First-principles data

formula & symmetry & case & functional & relative coherence contribution to the lattice thermal conductivity at 300 K (BTE, r2SCAN, one element's mass changed) [%] & four-phonon scattering fraction for heat-carrying modes at 300 K from the Boltzmann transport equation with r2SCAN and an altered atomic mass for one element [%] & mean free path Λ$_{50}$ at which the normalized cumulative κ$_{lat}$ reaches 0.5 (r²SCAN BTE, one element's mass modified, T = 300 K) [nm] & κ$_{ph}$,a (300 K, r2SCAN BTE, modified mass for one atomic species) [W/(m·K)] & κ$_l$,b (300 K, BTE, r2SCAN, mass substitution on one element) [W/(m·K)] & κ$_{ph}$ ∥ c (300 K, phonon BTE, DFT-r2SCAN, modified mass for one element) [W/(m·K)] \\
\hline
chalcopyrite AgAlTe$_2$ & - & temperature: 300, mass of: Al, mass: 108.0 & Boltzmann equation in r2SCAN+rVV10, with Al's mass set to 108 & 5.11 & 25.1 & 72.2 & 1.70 & 1.70 & 1.76 \\
Be2SiO4 & I-42d & temperature: 300, mass of: Si, mass: 72.6 & Boltzmann equation in r2SCAN, with Si's mass set to 72.6 & 0.62 & 1.5 & 151.0 & 65.43 & 65.43 & 67.75 \\
tetragonal ordered ZnSe$_{0.2}$S$_{0.8}$ & I$\bar{4}$ & temperature: 300, mass of: Se, mass: 32.1 & Boltzmann equation in r2SCAN, with Se's mass set to 32.1 & 0.73 & 18.9 & 325.3 & 33.77 & 33.77 & 31.50 \\
ordoñezite (ZnSb$_2$O$_6$) & - & temperature: 300, mass of: Sb, mass: 180.9 & Boltzmann equation in r2SCAN, with Sb's mass set to 180.9 & 1.79 & 5.1 & 72.3 & 18.42 & 18.42 & 19.85 \\